First-principles data

Calculations on holes in Al3O3N (R-3m) with r²SCAN + spin-orbit coupling yield a Seebeck coefficient at 300 K and a carrier concentration of 1e+18 cm⁻³ of 710 μV/K, a Seebeck coefficient at 300 K and a carrier concentration of 1e+19 cm⁻³ of 512 μV/K, a Seebeck coefficient at 300 K and a carrier concentration of 1e+20 cm⁻³ of 317 μV/K and a Seebeck coefficient at 300 K and a carrier concentration of 1e+21 cm⁻³ of 145 μV/K.

Calculations on mobile electrons in Ba2AlTaO6 (barium aluminum tantalate) (Fm-3m, no. 225) with r²SCAN + spin-orbit coupling yield a Seebeck coefficient at 300 K and a carrier concentration of 1e+18 cm⁻³ of -590 μV/K, a Seebeck coefficient at 300 K and a carrier concentration of 1e+19 cm⁻³ of -393 μV/K, a Seebeck coefficient at 300 K and a carrier concentration of 1e+20 cm⁻³ of -209 μV/K and a Seebeck coefficient at 300 K and a carrier concentration of 1e+21 cm⁻³ of -87 μV/K.

Calculations on mobile electrons in Ca4SnS5 (I4, no. 79) with r²SCAN + spin-orbit coupling yield a Seebeck coefficient at 300 K and a carrier concentration of 1e+18 cm⁻³ of -512 μV/K, a Seebeck coefficient at 300 K and a carrier concentration of 1e+19 cm⁻³ of -316 μV/K, a Seebeck coefficient at 300 K and a carrier concentration of 1e+20 cm⁻³ of -140 μV/K and a Seebeck coefficient at 300 K and a carrier concentration of 1e+21 cm⁻³ of -72 μV/K.

Calculations on holes in SnSe2 (tin diselenide) (R-3m, no. 166) with HSE06 + spin-orbit coupling yield a Seebeck coefficient at 300 K and a carrier concentration of 1e+18 cm⁻³ of 722 μV/K, a Seebeck coefficient at 300 K and a carrier concentration of 1e+19 cm⁻³ of 524 μV/K, a Seebeck coefficient at 300 K and a carrier concentration of 1e+20 cm⁻³ of 327 μV/K and a Seebeck coefficient at 300 K and a carrier concentration of 1e+21 cm⁻³ of 141 μV/K.

Calculations on mobile electrons in Cu2Te2Se5 (C2/m, no. 12) with r²SCAN + spin-orbit coupling (remark: The undoped crystal's own electrons and holes change the coefficient by 10 μV/K or more up to 10²⁰ per cm³ at 300 K, up to 10²¹ at 600 K and up to 10²¹ at 900 K, and the second set's often at heavier doping and lower temperature too. Those values, of which some even have their sign reversed, hang on the overlap, and on giving electrons and holes the same relaxation time. r2SCAN can close a real gap) yield a Seebeck coefficient at 300 K and a carrier concentration of 1e+18 cm⁻³ of 18 μV/K, a Seebeck coefficient at 300 K and a carrier concentration of 1e+19 cm⁻³ of 17 μV/K, a Seebeck coefficient at 300 K and a carrier concentration of 1e+20 cm⁻³ of -1 μV/K and a Seebeck coefficient at 300 K and a carrier concentration of 1e+21 cm⁻³ of -33 μV/K.

With r²SCAN + spin-orbit coupling, we obtain for mobile electrons in BaSrZnP2 (Cmc21, no. 36) (remark: The undoped crystal's own electrons and holes change the coefficient by 10 μV/K or more up to 10¹⁸ per cm³ at 900 K, and the second set's often at heavier doping and lower temperature too. Those values hang on the gap, and on giving electrons and holes the same relaxation time. r2SCAN usually makes a gap too narrow. HSE06 gives these bands a gap of 1.28 eV) a Seebeck coefficient at 300 K and a carrier concentration of 1e+18 cm⁻³ of -403 μV/K, a Seebeck coefficient at 300 K and a carrier concentration of 1e+19 cm⁻³ of -213 μV/K and a Seebeck coefficient at 300 K and a carrier concentration of 1e+20 cm⁻³ of -73 μV/K.

Calculations on holes in KNO3 (R3m) with r²SCAN + spin-orbit coupling yield a Seebeck coefficient at 300 K and a carrier concentration of 1e+18 cm⁻³ of 691 μV/K, a Seebeck coefficient at 300 K and a carrier concentration of 1e+19 cm⁻³ of 492 μV/K, a Seebeck coefficient at 300 K and a carrier concentration of 1e+20 cm⁻³ of 297 μV/K and a Seebeck coefficient at 300 K and a carrier concentration of 1e+21 cm⁻³ of 127 μV/K.

Calculations on electrons in KBiP2S6 (P21) with r²SCAN + spin-orbit coupling yield a Seebeck coefficient at 300 K and a carrier concentration of 1e+18 cm⁻³ of -653 μV/K, a Seebeck coefficient at 300 K and a carrier concentration of 1e+19 cm⁻³ of -455 μV/K, a Seebeck coefficient at 300 K and a carrier concentration of 1e+20 cm⁻³ of -257 μV/K and a Seebeck coefficient at 300 K and a carrier concentration of 1e+21 cm⁻³ of -66 μV/K.